* monoclinic zirconium oxide, (Ca$_\text{Zr}$ + Y$_\text{Zr}$) complex: HSE06 hybrid DFT (remark: the host may rearrange around Ca_Zr–Y_Zr(-1); the host may rearrange around Ca_Zr(0)) binding energy E$_b$ for (Ca$_\text{Zr}$–Y$_\text{Zr}$)′ formed from Ca$_\text{Zr}^{×}$ + Y$_\text{Zr}$′ (> 0 is attractive) 0.41 eV
* monoclinic hafnium dioxide [P2$_1$/c], (N$_\text{O}$ + S$_\text{O}$) complex: r2SCAN meta-GGA (remark: the host may rearrange around N_O–S_O(+3); a level of N_O–S_O may be missing) binding energy E$_b$ for (N$_\text{O}$–S$_\text{O}$)$^{•••}$ formed from N$_\text{O}^{•}$ + S$_\text{O}^{••}$ (> 0 is attractive) 2.24 eV
* 3C-carborundum, (H$_\text{i}$ + H$_\text{i}$) complex: HSE06 hybrid DFT binding energy E$_b$ for (H$_\text{i}$–H$_\text{i}$)$^{••}$ formed from H$_\text{i}^{•}$ + H$_\text{i}^{•}$ (> 0 is attractive) -0.33 eV, binding energy E$_b$ for (H$_\text{i}$–H$_\text{i}$)$^{×}$ formed from H$_\text{i}$′ + H$_\text{i}^{•}$ (> 0 is attractive) 1.43 eV
* monoclinic gallia, (Cl$_\text{O}$ + Li$_\text{Ga}$) complex: HSE06 hybrid DFT binding energy E$_b$ for (Cl$_\text{O}$–Li$_\text{Ga}$)$^{•}$ formed from Cl$_\text{O}^{•}$ + Li$_\text{Ga}^{×}$ (> 0 is attractive) 1.24 eV, binding energy E$_b$ for (Cl$_\text{O}$–Li$_\text{Ga}$)$^{×}$ formed from Cl$_\text{O}^{•}$ + Li$_\text{Ga}$′ (> 0 is attractive) 1.55 eV, binding energy E$_b$ for (Cl$_\text{O}$–Li$_\text{Ga}$)′ formed from Cl$_\text{O}^{•}$ + Li$_\text{Ga}$′′ (> 0 is attractive) 1.85 eV
* c-indium sesquioxide, (Sn$_\text{In}$ + W$_\text{In}$) complex: HSE06 hybrid DFT binding energy E$_b$ for (Sn$_\text{In}$–W$_\text{In}$)$^{••••}$ formed from Sn$_\text{In}^{•}$ + W$_\text{In}^{•••}$ (> 0 is attractive) -0.99 eV, binding energy E$_b$ for (Sn$_\text{In}$–W$_\text{In}$)$^{•••}$ formed from Sn$_\text{In}^{•}$ + W$_\text{In}^{•••}$ + e⁻ (> 0 is attractive) -0.51 eV
* zircon-type hafnium orthosilicate, (Va$_\text{Hf}$ + H$_\text{i}$) complex: HSE06 hybrid DFT (remark: v_Hf(-4) may not be converged) binding energy E$_b$ for (Va$_\text{Hf}$–H$_\text{i}$)′′′ formed from Va$_\text{Hf}$′′′′ + H$_\text{i}^{•}$ (> 0 is attractive) 3.14 eV
* sinoite (disilicon dinitride oxide), (C$_\text{N}$ + Va$_\text{O}$) complex: HSE06 hybrid DFT binding energy E$_b$ for p-type limit, E$_F$ = E$_v$ (> 0 is attractive) -0.07 eV, binding energy E$_b$ for E$_F$ = E$_v$ + E$_g$/2 (> 0 is attractive) 0.24 eV, binding energy E$_b$ for n-type limit, E$_F$ = E$_c$ (> 0 is attractive) -0.77 eV, binding energy E$_b$ for neutral defects (> 0 is attractive) 0.24 eV
* InGaZnO$_4$ (indium gallium zinc oxide) [P2/m], (Si$_\text{Ga}$ + Va$_\text{In}$) complex, ordered alloy: HSE06 hybrid DFT (remark: Si_Ga–v_In(0) can rearrange into a lower defect; Si_Ga–v_In can rearrange into a lower defect; the host may rearrange around v_In(0)) binding energy E$_b$ for neutral defects (> 0 is attractive) 1.98 eV